First-principles data

When CaMg₂CdO₄ (Cmmm, orthorhombic) is calculated with PBEsol+D3(BJ), the orientationally averaged electronic relative permittivity ε_r,∞ is 4.069 and the static refractive index n(0) averaged over directions is 2.017.
We ran GGA-PBEsol on B6Sb5P (P31m) (+1.5% shear strain between [11-20] and [0001]) (remark: doubtful) and found that its orientationally averaged electronic relative permittivity ε_r,∞ is 11.21 and its static refractive index n(0) averaged over directions is 3.348.